DFT results

* Cu2GaAl2 in P-3m1: r²SCAN net magnetic moment 0.00 μB/formula unit
* Nb4Ti3Pb4Ba4O24 in Cm: HSE06 total spin moment 0.00 μB per formula unit
* lead yttrium palladium oxide (Pb2YPdO6) in Cmmm: r²SCAN magnetic moment per formula unit 0.00 μB
* CrRhPtPd intermetallic in P4mm: r²SCAN+rVV10 magnetic moment 0.00 μB/formula unit
* magnesium cadmium copper oxide (MgCdCu2O4) in Pm: PBE (remark: doubtful: the cell isn't fully relaxed) total magnetic moment per formula unit 0.01 μB
* NiFe2S3 in R-3c: r²SCAN total moment μ_tot 0.00 μB per formula unit
* rubidium silver niobium oxide (RbAg3Nb4O12) in Cm: r²SCAN magnetic moment per formula unit 0.00 μB
* AlBa3HO4 in Pnma: r²SCAN+rVV10 magnetic moment 0.00 μB per formula unit
* CuC2N2S2 in P-1: rVV10 magnetic moment per formula unit 0.00 μB
* UO2(OH)2·H2O in C2/c: r²SCAN+rVV10 magnetic moment 0.00 μB per formula unit
* TiVCo4 intermetallic in F-43m: r²SCAN-L (remark: another spin order may be lower) magnetic moment 6.31 μB/formula unit
* Sc3Ru2ZnN in Fd-3m: r²SCAN total spin moment 0.00 μB/formula unit
* LiTcSn4 intermetallic in I4/mcm: r²SCAN+rVV10 magnetic moment 0.00 μB/formula unit
* Mn5FeSn2 intermetallic in Amm2: PBEsol (remark: another spin order may be lower) net moment per formula unit 9.70 μB
* K3NaMg2Si2O8 in P-4: r²SCAN+rVV10 total spin moment 0.00 μB per formula unit
* WCrAl8 intermetallic in C2/m: PBE (remark: another spin order may be lower) total spin moment per formula unit 1.01 μB
* tungsten rhenium sulfide (WReS4) in P-6m2: PBE magnetic moment 0.17 μB/formula unit
* Ag3Mg2O6As in Cm: r²SCAN magnetic moment 0.00 μB per formula unit
* tantalum nickel ruthenium silicide (Ta3Ni2RuSi3) in Amm2: PBE magnetic moment per formula unit 0.00 μB
* Ti3N3IF2 in Pmmm: optB86b-vdW net moment 0.00 μB/formula unit
* stannite SnMnCu2Se4: PBE (remark: other calculations of this phase find no net moment) total spin moment 4.75 μB/formula unit
* MgFeO2(OH) in P3m1: r²SCAN+rVV10 total magnetic moment per formula unit 0.00 μB
* Ga4Mg2Si5O18 in Cccm: r²SCAN total moment μ_tot 0.00 μB per formula unit
* Sc3SiB5 in R32: r²SCAN+rVV10 magnetic moment 0.00 μB per formula unit